Calculated properties

According to r2SCAN, silver scandium vanadium oxide (AgScV2O7) (space group C2, #5) has a C11 of 156 GPa, a C12 of 70.3 GPa, a C13 of 84.6 GPa, a C22 of 105 GPa, a C23 of 82.0 GPa and a C33 of 157 GPa.

At the r²SCAN+rVV10 level, the (001) ClCrI surface (space group Pmmn, #59) shows a surface formation energy of 0.11 J/m².

At the r2SCAN level, zirconium cadmium boride (Zr2CdB3) (space group P-3m1, #164) shows a shear modulus of 88 GPa and a Young's modulus E of 220 GPa.

According to r2SCAN, the (010) face of holmium cobalt germanide (HoCoGe2) (space group Cmcm, #63) (Ge-terminated, with Ho beneath) has an E_vac − E_F of 4.79 eV.

At the r2SCAN level, Na2USnS4 (space group P2/m) shows an atomic volume of 23.8 Å3/atom.

At the r²SCAN+rVV10 level, W3MoSe8 (space group P-6m2) shows an atomic volume of 20.7 Å3/atom.

According to PBEsol+SOC, the (0001) surface of EuCd2Sb2 (space group P-3m1) (14.9 Å film) has a magnetic moment per atom of 1.39 μB per atom.

According to r2SCAN, intermetallic Sc2Pd5Cu (space group Pbam, #55) has a reflectivity for light of wavelength 450 nm of 69 %, a reflectivity for light of wavelength 550 nm of 61 %, a reflectivity for light of wavelength 633 nm of 56 % and a reflectivity for light of wavelength 650 nm of 56 %.

At the r2SCAN level, chromium molybdenum nitride (Cr3Mo3N5) (space group Cm, #8) shows a magnetic moment per atom of 0.00 μB per atom.

At the B3LYP level, hexagonal perovskite Ba5Nb4O15 shows a formation energy per atom of -3.19 eV atom⁻¹.

According to r²SCAN+U, manganese titanium oxide (MnTiO4) (space group P2/c, #13) has a hydrostatic pressure coefficient of the energy gap of 13.8 meV/GPa, a calculated dE_g/d ln V of -3.13 eV, a calculated a_V (lowest direct gap) of -3.09 eV, a logarithmic volume derivative of the magnetic moment of 0.51 and an inverse volume compressibility of 227 GPa.

At the r²SCAN+U level, ZnNi2O4 (space group I41/a) (at 300 K) shows a κ_L,a of 21 W/(m·K), a b-direction phonon thermal conductivity k_ph of 21 W/(m·K) and a lattice thermal conductivity κ_l in the c direction of 23 W/(m·K).